DFT results

According to DFT (LDA), trigonal HfTi<sub>2</sub>CN<sub>2</sub> (space group P3m1, trigonal) has a calculated band gap of 0.00 eV. At the DFT (r2SCAN) level, CuZnH2 (space group P4/mmm) shows a formation enthalpy of 0.56 eV atom⁻¹. According to rev-vdW-DF2, orthorhombic PdTl<sub>2</sub>Se<sub>2</sub> (space group Pbam, orthorhombic) has a density of 8.66 g cm⁻³ and an E<sub>hull</sub> (compound itself excluded from the hull) of -2 meV atom⁻¹. According to r2SCAN+U, orthorhombic CrLuF<sub>6</sub> (space group Imma, orthorhombic) has a density of 3.54 g cm⁻³ and an E<sub>hull</sub> (compound itself excluded from the hull) of 61 meV atom⁻¹.